DFT results

Crystal	Space group	Theory	Ni 3d projected DOS at the Fermi level (states/eV per Ni atom)	Pd 4d projected DOS at the Fermi level (states/eV per Pd atom)	Zn 3d projected DOS at the Fermi level (states/eV per Zn atom)	Ga 4s projected DOS at the Fermi level (states/eV per Ga atom)	Ga 4p projected DOS at the Fermi level (states/eV per Ga atom)
NiPdZnGa	P4mm	r2SCAN	0.59	0.27	0.009	0.064	0.31